First-principles data

When AlB4Nb3 [Pmmm] is calculated with r²SCAN, the ⟨V_Bader⟩(Nb) is 13.2 Å3, the ⟨V_Bader⟩(Al) is 11.0 Å3 and the ⟨V_Bader⟩(B) is 9.3 Å3.
When La4RuGe [C2/c] is calculated with r²SCAN, the ⟨V_Bader⟩(La) is 29.1 Å3, the ⟨V_Bader⟩(Ru) is 26.3 Å3 and the ⟨V_Bader⟩(Ge) is 35.5 Å3.
We ran r²SCAN on GeLaZn2 [P4/mmm] and found that its ⟨V_Bader⟩(La) is 21.6 Å3, its ⟨V_Bader⟩(Zn) is 19.9 Å3 and its ⟨V_Bader⟩(Ge) is 25.3 Å3.
When Al3Ba2Ge [Pmm2] is calculated with r²SCAN, the ⟨V_Bader⟩(Ba) is 30.2 Å3, the ⟨V_Bader⟩(Al) is 26.7 Å3 and the ⟨V_Bader⟩(Ge) is 40.1 Å3.
When CrCsSe4Sn [Pm] is calculated with r²SCAN+rVV10, the ⟨V_Bader⟩(Cs) is 38.0 Å3, the ⟨V_Bader⟩(Cr) is 10.9 Å3, the ⟨V_Bader⟩(Sn) is 16.5 Å3 and the ⟨V_Bader⟩(Se) is 33.0 Å3.
When CuIrMgTi [F-43m] is calculated with r²SCAN, the ⟨V_Bader⟩(Mg) is 5.0 Å3, the ⟨V_Bader⟩(Ti) is 9.8 Å3, the ⟨V_Bader⟩(Ir) is 27.3 Å3 and the ⟨V_Bader⟩(Cu) is 16.1 Å3.
When KOH·4H2O [P21/c] is calculated with r²SCAN+rVV10, the ⟨V_Bader⟩(K) is 19.9 Å3, the ⟨V_Bader⟩(O) is 18.9 Å3 and the ⟨V_Bader⟩(H) is 1.8 Å3.
When Bi2Ca3PdSn3 [P-62m] is calculated with r²SCAN+rVV10, the ⟨V_Bader⟩(Ca) is 15.4 Å3, the ⟨V_Bader⟩(Pd) is 23.6 Å3, the ⟨V_Bader⟩(Sn) is 30.7 Å3 and the ⟨V_Bader⟩(Bi) is 42.4 Å3.
When TaCuGe2 [P4/nmm] is calculated with r²SCAN, the ⟨V_Bader⟩(Ta) is 14.7 Å3, the ⟨V_Bader⟩(Cu) is 12.0 Å3 and the ⟨V_Bader⟩(Ge) is 16.8 Å3.
We ran r²SCAN on Fe6Ge5 [C2/m] and found that its ⟨V_Bader⟩(Fe) is 11.2 Å3 and its ⟨V_Bader⟩(Ge) is 15.5 Å3.
When CaAu7 [Fm-3m] is calculated with r²SCAN, the ⟨V_Bader⟩(Ca) is 11.3 Å3 and the ⟨V_Bader⟩(Au) is 19.4 Å3.
We ran r²SCAN on Ba3Cl2O5Tb2 [I4/mmm] and found that its ⟨V_Bader⟩(Ba) is 25.4 Å3, its ⟨V_Bader⟩(Tb) is 13.9 Å3, its ⟨V_Bader⟩(O) is 16.0 Å3 and its ⟨V_Bader⟩(Cl) is 31.4 Å3.